Calculated properties

AuICl2 (space group C2221); rev-vdW-DF2; volume: 29.7 Å³ per atom